Simulation summary

Y2H5Cl [R3m] / r2SCAN+D4 / volume of the conventional unit cell (hexagonal axes, 24 atoms): 298.1 Å³
V8CrW [C2/m] / PBEsol / volume of the unit cell: 260.2 Å³ / number of atoms in the cell: 20
CaAg2HfO4 [Pbcm] / r²SCAN / cell volume V (32 atoms): 491.5 Å³
ScAuTe2 [R-3m] / SevenNet-0 (machine-learned potential) / cell volume (hexagonal axes, Z = 3): 399.2 Å³ / volume per atom: 33.27 Å³
LaAuZn2Ge [I4mm] / AM05 / cell volume V: 196.0 Å³ / number of formula units Z: 2 / volume per atom: 19.60 Å³
Cs2Mg2(SO4)3 [P213] / r²SCAN / unit cell volume: 1050 Å³ / number of atoms in the cell: 76 / volume per atom: 13.81 Å³
LiGdPt2P2 [P-3m1] / r²SCAN / volume of the unit cell: 97.74 Å³ / number of atoms in the cell: 6 / volume per atom: 16.29 Å³
demicheleite-(Cl) (BiSCl) [Pnma] / PBE+D3(BJ) / unit cell volume: 302.1 Å³ / number of formula units Z: 4 / volume per atom: 25.18 Å³
antifluorite sodium telluride / PBEsol / volume of the conventional unit cell (Z = 4): 381.8 Å³
Sr4OSe3 [P4/mmm] / PBEsol / cell volume V (8 atoms): 217.1 Å³
Cd3NiAu2 [P4/mmm] / PET-OMat-S (machine-learned potential) / unit-cell volume: 108.0 Å³ / number of formula units Z: 1
YAlCO [R-3m] / LAK / unit cell volume (hexagonal axes, 24 atoms): 325.7 Å³ / volume per atom: 13.57 Å³
TiNbSi2As2 [P4mm] / r²SCAN / unit cell volume (6 atoms): 95.58 Å³ / volume per atom: 15.93 Å³
ScGaN2 [Amm2] / PET-OMAD-S (machine-learned potential) / unit cell volume (24 atoms): 249.4 Å³
cubic cadmium fluoride / PBEsol / unit cell volume (12 atoms): 157.1 Å³
B-niobium pentoxide / PBEsol / unit cell volume: 336.1 Å³ / number of atoms in the cell: 28
AlB3As2P2 [Fmm2] / HSE06 / unit cell volume (Z = 4): 468.1 Å³ / volume per atom: 14.63 Å³
Ag3Au3Ga2 [Cmcm] / r²SCAN / cell volume V: 570.2 Å³ / number of atoms in the cell: 32
Ni2RhPdSi2 [P4mm] / r²SCAN / unit-cell volume: 73.56 Å³ / number of atoms in the cell: 6
YTi4N6 [Cmcm] / r²SCAN / unit cell volume: 462.0 Å³ / number of formula units Z: 4
MgZn2Cl6 [C2/m] / PET-OMat-S+D3(BJ) (machine-learned potential) / cell volume: 387.5 Å³ / number of formula units Z: 2
Y3AlTe6 [R-3] / PBEsol / cell volume (hexagonal axes): 928.5 Å³ / number of atoms in the cell: 30
TiMoC2 [R-3m] / PET-OMat-S (machine-learned potential) / volume of the unit cell (hexagonal axes, Z = 3): 123.0 Å³
wurtzite AlP [P63mc] / r2SCAN+rVV10 / unit cell volume: 81.83 Å³ / number of formula units Z: 2 / volume per atom: 20.46 Å³